DFT results

A vacancy of Hf next to a vacancy of O in HfZrO4 (Pc) (an ordered alloy) was studied in HSE06 (remark: v_Hf can rearrange into a lower defect), where its Eb (positive if bound) for EF at midgap equals 2.99 eV.